At the SevenNet-0 (machine-learned potential) level, TaNbMoP3 in Amm2, no. 38 shows a unit cell volume (24 atoms) of 370.9 Å³ and a volume per atom of 15.46 Å³.
According to DFT-r2SCAN, Hf2W3Al in P63/mmc, no. 194 has a cell volume V (12 atoms) of 213.2 Å³.
At the OFR2 level, Ir6Zn3Al2Ga in Cmmm, no. 65 shows a volume of the unit cell of 322.3 Å³, a number of atoms in the cell of 24 and a volume per atom of 13.43 Å³.
According to DFT-r2SCAN, Ge4AlInN2 in P-6m2 has a unit-cell volume (8 atoms) of 140.4 Å³ and a volume per atom of 17.55 Å³.